DFT results

Al2CS (R-3m) by r2SCAN => net spin moment 0.00 μB per atom
Ta3Sb5O15 (Pnc2, no. 30), (100) surface plane by band alignment in G0W0 (on r²SCAN's bands) (remark: a learned potential puts a cut that couldn't be used 0.09 J/m² lower; the crystal distorts in a learned potential) => surface ionisation potential of the most stable crystal face from one-shot GW 5.82 eV, surface EA (G0W0) 2.19 eV
NaH3Se2O6 (P21/c) by PBE => average volume per atom 13.1 A^3/atom
YRhZnGe2 (I-4m2, no. 119) by r2SCAN => ε_2 at 0.5 eV excluding the intraband (Drude) term 28, ε_2 at 0.75 eV excluding the intraband (Drude) term 32, ε_2 at 1 eV excluding the intraband (Drude) term 34, ε_2 at 1.25 eV excluding the intraband (Drude) term 30, ε_2 at 1.5 eV excluding the intraband (Drude) term 21, ε_2 at 2 eV excluding the intraband (Drude) term 19
GaVO4 (Cmcm), (110) surface, 13.8 Å film by r²SCAN+rVV10 => conduction band minimum below the vacuum level 3.86 eV
C19H14N2O2 (P-1) by r²SCAN+rVV10 => formation energy per atom -0.06 eV per atom
CaAg(SO4)2 (P-1, no. 2) by r2SCAN => shear modulus μ 15.5 GPa, E 40.2 GPa, Poisson's ratio σ 0.29, density 3.56 g cm⁻³, bulk modulus of elasticity 17.5 GPa, A_U 10
RhCu2In (P4/mmm, no. 123) by LDA => formation energy per atom -0.16 eV per atom
Zr2Nb6MoPb (P4/mmm) by anisotropic Eliashberg theory in r²SCAN => anisotropic Migdal–Eliashberg critical temperature T_c calculated with r²SCAN 8.7 K
La3Ir7Pd2 (R-3m, no. 166) by r2SCAN (remark: metallic, and in good metals electrons carry most of the heat) => K/μ 3.35, speed of longitudinal sound waves 4.27 km s⁻¹, v_t 1.97 km s⁻¹, average sound velocity 2.22 km s⁻¹, θ_D 250 K, amorphous limit of the lattice thermal conductivity 0.65 W/(m K)
delafossite copper indium oxide by r2SCAN (remark: the highest polar mode's) => zone-center TO phonon frequency 624 cm-1
a-(SiO2)0.612(Al2O3)0.093(GeO2)0.175(ZrO2)0.12 by r²SCAN+rVV10 (remark: a learned potential made the glass) => electronic dielectric constant 2.63, ε_static 6.25
HfZrGe2O8 (I-4m2, no. 119) by r2SCAN => ordinary refractive index 1.987, refractive index n_c (E ∥ c) 2.084
CaMgCo2Cu2 (Imm2, no. 44), double counting: fixed, bands: pbesol, kelvin: 600 by PBEsol+DMFT at 600 K with a fixed double counting => relative DMFT spectral weight of the magnetic ions at the poorer gap edge (taken as 0 for no gap or a gap set by a wide band) 0.00 %
Sr2BiAlSe5 (Cmc2_1, no. 36), for T = 300 K by r²SCAN+rVV10 => intragrain lattice thermal conductivity along a for a grain size of 100 nm 1.9 W/(m K), κ_L ∥ b (within one 100 nm grain) 0.58 W/(m K), c-axis κ_ph within one 100 nm crystallite 0.71 W/(m K)
Mg4IrAu2 (R-3m, no. 166) by r2SCAN => DOS at the Fermi level (SOC included) 0.41 per eV per atom
Cd4BeS5 (I-4, no. 82), V_S, 2c site (0, 0.5, 0.25), most favorable growth conditions for this defect by r²SCAN with HSE06 band edges => E_form at the VBM (q = +2) -1.30 eV, E_form at the VBM (q = +1) 0.39 eV, E_form at the VBM (q = 0) 1.20 eV, E_form at the VBM (q = -1) 3.91 eV, E_form at the VBM (q = -2) 6.82 eV
RbHoSe4 (P4/nbm, no. 125) by r²SCAN+rVV10 => energy separation ΔE to the next valence band 0.76 eV
La3SbS2 (Immm, no. 71) by r²SCAN+rVV10 => plasma frequency ω_p 4.30 eV, RMS Fermi velocity 6.55 ×10⁵ m/s, product of electrical resistivity ρ and carrier mean free path λ 17.8 ×10⁻¹⁶ Ω m², lowest Drude plasma frequency 3.98 eV, maximum plasma energy ħω_p 4.47 eV, ρ_0λ along the best axis 16.6 ×10⁻¹⁶ Ω m²
Ca8P5Cl (I-4) by HSE06 => calculated direct band gap 2.38 eV, calculated fundamental gap including spin–orbit effects 2.36 eV
CH4FrN3 (Pnma, no. 62) by r²SCAN+rVV10 => energy separation ΔE to the next valence band 0.00 eV
Sr2CuZn (R3m, no. 160) by r²SCAN+rVV10 => ΔE_hull 0.0 meV atom⁻¹, atomisation energy per atom 2.55 eV per atom, density 3.93 g cm⁻³
Y4CTe2S (P2/m, no. 10) by r2SCAN => compression modulus 82 GPa
Ba2InAl7 (P-4m2, no. 115) by r2SCAN => N(E_F) 0.22 per eV per atom
CsB3O5 (P212121) by r2SCAN => elastic stiffness C44 31.9 GPa, elastic stiffness C55 23.6 GPa, elastic stiffness C66 20.3 GPa
LaNi4As3 (P4/mmm, no. 123) by r2SCAN => barycentre of the filled part of the As 4s band referenced to the Fermi energy -12.07 eV, As 4p orbital occupancy per atom 3.8, barycentre of the filled part of the As 4p band referenced to the Fermi energy -4.45 eV
Hf2GaSb3 (P-4m2, no. 115) by r2SCAN => T_c using a Morel–Anderson pseudopotential μ* of 0.10 0.87 K, T_c using a Morel–Anderson pseudopotential μ* of 0.16 0.16 K
In3AlSb4 (P-43m), interstitial In by r²SCAN+rVV10 with HSE06 band edges (remark: further charges may be stable) => (+/0) charge transition level above the VBM 0.83 eV, (+/0) charge transition level below the CBM 0.00 eV
Zr3BN (Cmcm) by r2SCAN => average Zr Bader charge 1.34 e, average B Bader charge -2.06 e, average N Bader charge -1.94 e
Hf3ZnN (Cmcm) by r2SCAN => net spin moment 0.00 μB per atom
SrAg3Mn4O12 (Im-3) by r²SCAN+U => NN Mn–O separation 1.98 Å, NN Ag–O separation 2.04 Å, NN Sr–O separation 2.65 Å
perovskite rubidium cobalt fluoride by HSE06+D3 => calculated bandgap 5.09 eV